DFT results

Formula, Space group, Case, Theory, Remark, net magnetic moment μ [μ_B/atom]
Tl3HSe2O8, "C2/m, no. 12", -, r²SCAN, -, 0.00
K2Mg3SiP4, C222, -, r²SCAN, -, 0.00
PuU3K4O12, "Im-3m, no. 229", -, r2SCAN+U, -, 0.00
common salt, "P6_3/mmc, no. 194", -, r²SCAN, -, 0.00
PdCu2F8, "P2_1/c, no. 14", -, r²SCAN, -, 0.00
Nb8Ba3O11F2, "I4/mmm, no. 139", -, r²SCAN, -, 0.00
PdCo4, "P-3m1, no. 164", "(10-10) face, 8.8 Å film", PBEsol, -, 1.45
Ti2Lu2N3, "R-3m, no. 166", -, r²SCAN, -, 0.00
Mn2PbBr6, "C2/m, no. 12", -, r2SCAN+U+rVV10, -, 0.00
Bi2MnMgS4Cl2, "C2/m, no. 12", "(0 1 0) face, 7.7 Å film", N12-SX, not the ground state, 0.50
Cu2CaO4, "I4_1/a, no. 88", -, r²SCAN, -, 0.00
mercuric molybdate, "C2/c, no. 15", -, r²SCAN, -, 0.00
ThCr2Si2-type Pd2BaAs2, -, -, r²SCAN, -, 0.00
Mn3Hf2Ge4, "Fmmm, no. 69", -, r²SCAN, -, 0.65
HgGeTe, Imm2, -, r2SCAN+rVV10, -, 0.00
Pd2GdSi2, "I4/mmm, no. 139", -4.5% uniaxial strain along [001], r²SCAN, -, 1.43
Cu4SmLaMg2, "P-6m2, no. 187", +1% uniaxial strain along [0001], optB88-vdW+U, -, 0.76
Cr2Fe3P6TeO24, "R3, no. 146", -, r2SCAN+U, -, 0.00
Zr3Sc2C3O3, "P2_1/m, no. 11", -, r²SCAN, -, 0.00
Tl3Mn2SbSe6, C2/m, -, r2SCAN+rVV10, -, 0.68
MoRuScO6, "Cmm2, no. 35", -, r²SCAN, the magnetic order is undecided, 0.12
WMn2Ga, Fm-3m, -, r²SCAN, -, 1.32
Co2MnTi3P6O24, "P1, no. 1", -, r2SCAN+U, -, 0.00
A-site-ordered perovskite Cr4Cu3LaO12, -, -, r2SCAN+U, -, 0.00
VTiO4, "P2_1/m, no. 11", "(0 1 0) face, 7.3 Å film", HSE06, -, 0.17
BiFe2O, "I4_1/amd, no. 141", -, r²SCAN, -, 0.00
titanium, "Cmcm, no. 63", -, r²SCAN, -, 0.01
Ga2InLaO6, "Pmc2_1, no. 26", -, r²SCAN, -, 0.00
MnFr2Cl4, "I4/mmm, no. 139", -, r2SCAN+U+rVV10, -, 0.00
TaVO4, P2/c, -, r2SCAN+U, -, 0.00
strontium iron arsenide, "I4/mmm, no. 139", -, optB88-vdW, in its own antiferromagnetic order, 0.00
Am2SrRaO6, "P2_1/m, no. 11", -, r²SCAN, -, 0.00